First-principles data

LiCuAl7O14H5 [R3m] by r2SCAN, for one domain at 0 K → unsigned longitudinal piezoelectric modulus d in the c direction 28.8 pC/N